Task: estimate the r²SCAN result for the magnesium manganese nitride MgMn10N8 in #12.
Answer: mean Bader charge on magnesium atoms 1.69 e, mean Bader charge on manganese atoms 1.14 e and mean Bader charge on nitrogen atoms -1.64 e

Q: What does the study of a defect (r2SCAN, against HSE06's band edges) give for an interstitial sodium atom in yttrium hafnium oxide Y2HfO5 in #63?
A: The defect formation energy (DFE) with EF at the center of the band gap, under defect-favoring growth conditions is -1.43 eV and the interstitial formation energy at mid-gap (elemental reference) is -1.43 eV.

Task: estimate the r2SCAN with HSE06 band edges result for the oxygen vacancy in scandium tungsten oxide Sc6WO12 in #148 (18f site at (0.02, 0.22, 0.39)) (remark: further charges may be stable).
Answer: zero-phonon line (ZPL) for hole capture at q = +1 3.74 eV, mean phonon energy Eph for capture of a hole by the +1 charge state 79 meV and photoluminescence peak energy for radiative recombination of a valence-band hole with the defect in charge state +1 2.85 eV

Q: What does HSEsol give for Sn substituting for Al in Ti2AlC MAX phase in P63/mmc (5.56% Sn)?
A: The mean density of states in a window of roughly ±0.4 eV centred on EF is 0.269 states/eV per atom.

Task: estimate the r²SCAN result for the Rh-Cu-Ag compound Rh6CuAg7 in #38.
Answer: enthalpy of formation 0.16 eV/atom

Task: estimate the r²SCAN result for Sr2Ir4GeSb3 in #115.
Answer: lightness (L*) 74, CIE a* 1, CIE b* 6 and chroma C* 6

Task: estimate the PET-OMat-S (machine-learned potential) result for Sc4TiMnCu6 in P-3m1.
Answer: c44 30.80 GPa, Voigt-Reuss-Hill Poisson ratio ν_VRH 0.316, longitudinal wave speed cL in a polycrystal 4.984 km/s, S-wave velocity of the polycrystalline material 2.584 km/s and elastic-constant Debye temperature TD 343.4 K

Q: What does rev-vdW-DF2 give for PrLuSe3 in Cmcm?
A: The enthalpy of formation is -1.90 eV/atom.

Task: estimate the r²SCAN result for LaAgGa in Imm2.
Answer: bulk elastic modulus 66 GPa

Q: What does r²SCAN give for the gadolinium iron silicide GdFe2Si2 in #139?
A: The Vzz at the Si nucleus is 1.89 ×10²¹ V/m² and the electric field gradient asymmetry η at the silicon nucleus is 0.00.

Task: estimate the r²SCAN result for the yttrium niobium oxide YNbO3 in #4.
Answer: V/N 12.6 Å³/atom

Q: What does r²SCAN give for AgAu(CN)4 in P2/c?
A: The effective mass of holes at 8° to the a-axis is 4.9 m0, the b-axis hole effective mass is 7.4 m0 and the hole eff. mass (8° from ab-plane normal) is 22 m0.

Q: What does HSE give for the Ti-Ir-Co-Al compound TiIrCoAl in #216?
A: The c44 is 143.4 GPa, the maximum spin magnetic moment on a single atom is 1.604 μB, the Voigt-Reuss-Hill Poisson ratio ν_VRH is 0.267, the longitudinal wave speed cL in a polycrystal is 5.896 km/s, the S-wave velocity of the polycrystalline material is 3.324 km/s and the elastic-constant Debye temperature TD is 461.8 K.

Q: What does r²SCAN give for the hafnium zirconium tin carbide Hf3ZrSn2C2 in #156?
A: The density of states at the Fermi level with spin-orbit coupling is 0.37 per eV per atom.

Q: What does r2SCAN+rVV10 shifted to the HSE06 gap give for CsPbSeF in R-3m?
A: The calculated absorption onset energy minus bandgap is 0.37 eV, the optical absorption edge at 10 μm⁻¹ (direct transitions only) is 2.60 eV, the direct absorption coefficient at 589 nm is 0.00 per μm and the limiting efficiency of a 0.5-micrometre-thick solar cell based on the direct absorption spectrum is 9.3 %.

Task: estimate the SOGGA result for the zinc tin antimonide ZnSnSb2 in #122 (-3% uniaxial deformation along [110]).
Answer: lowest zone-centre optic mode frequency (negative when imaginary) 36.93 cm^-1

Task: estimate the r²SCAN result for Na3Lu(CO3)3 in #40.
Answer: effective electron mass in the b direction 0.72 m0, electron effective mass along c 0.75 m0 and a-axis electron effective mass 0.91 m0

Task: estimate the rVV10 result for C10H12O8 in #2 (at 4 GPa) (remark: doubtful: the cell isn't fully relaxed).
Answer: calculated minimum direct energy gap 2.785 eV

Q: What does r²SCAN give for Y5Sc5Sn6 in Amm2?
A: The (ρλ)_max (worst transport axis) is 53.5 ×10⁻¹⁶ Ω m² and the current spin polarization is 52 %.

Q: What does r²SCAN give for the Co-Ru-Cu compound CoRu2Cu in #123?
A: The V/N is 12.5 Å³/atom.

Q: What does r²SCAN give for the magnesium nickel silicide MgNi3Si2 in #194?
A: The bulk elastic modulus is 136 GPa.

Q: What does r²SCAN give for the Zn-In-Ga compound ZnIn4Ga5 in #5?
A: The C11 is 73.2 GPa, the C12 is 33.6 GPa, the C13 is 45.4 GPa, the C22 is 87.5 GPa, the C23 is 35.7 GPa and the C33 is 64.9 GPa.

Q: What does HSE give for the (001) surface of Ni4Al in Imma (5.9 Å film) (remark: doubtful: the cells may be in different spin or electronic states, so their differences needn't come from the stated change)?
A: The mean density of states in a window of roughly ±0.2 eV centred on EF is 0.275 states/eV per atom, the spin polarisation of the electronic states near the Fermi level is -9.98 % and the maximum spin magnetic moment on a single atom is 0.980 μB.

Q: What does r²SCAN give for the Ti-Ta-Mn compound TiTa5Mn6 in #65?
A: The interband imaginary permittivity ε″ at 0.5 eV is 5.2, the interband imaginary permittivity ε″ at 0.75 eV is 9.3, the interband imaginary permittivity ε″ at 1 eV is 10, the interband imaginary permittivity ε″ at 1.25 eV is 12, the interband imaginary permittivity ε″ at 1.5 eV is 21 and the interband imaginary permittivity ε″ at 2 eV is 34.

Task: estimate the r2SCAN+rVV10 result for C16H6O10Ti2 in #98 (T = 300 K).
Answer: median phonon group velocity (heat-carrying modes, κ_max direction) 2.6 km/s

When MnGeO3 (orthopyroxene (enstatite type), Pbca) is measured, the density is 4.777 g/cm³ (X-ray lattice constants).
Task: estimate the r2SCAN+U result for clinopyroxene MnGeO3.
Answer: shear modulus μ 50.7 GPa, E 133 GPa, lateral contraction ratio ν 0.31, calculated density 4.89 g/cm³, bulk modulus (K) 110 GPa and elastic anisotropy (universal index) 0.44

Task: estimate the r²SCAN result for the Y-Ru-Al compound Y2Ru2Al in #15.
Answer: D(EF) 0.66 per eV per atom

Task: estimate the r2SCAN+rVV10 result for BaS3(100) [P-421m] covered by Ir(111) [Fm-3m].
Answer: shortest film–substrate distance 2.25 angstrom and interfacial dipole 1.01 eV

Task: estimate the HSE result for the (011) surface of CsSmMnSe3 in Cmcm (ending in Mn over Se, from the bulk band edges) (remark: 4f levels left out).
Answer: surface IP 5.50 eV

Q: What does r2SCAN+U give for Sr2YNi2GaO7 in #46?
A: The Vzz at the Sr nucleus is -3.86 ×10²¹ V/m², the electric field gradient asymmetry η at the strontium nucleus is 0.75, the magnitude of the Sr quadrupole coupling constant is 28.5 MHz, the maximum strontium nuclear quadrupole resonance (NQR) frequency is 4.52 MHz, the Vzz at the Y nucleus is -3.16 ×10²¹ V/m² and the electric field gradient asymmetry η at the yttrium nucleus is 0.06.

Q: What does r²SCAN give for tetragonal SrHfO3 (+3% isotropic strain within the (001) plane)?
A: The total energy per atom referenced to zero strain is 23.17 meV atom⁻¹ and the average of the two in-plane principal stresses (tension taken as positive) is 8.661 GPa.

Task: estimate the r²SCAN result for LiSr2AtO6 in #12.
Answer: enthalpy of formation -1.85 eV/atom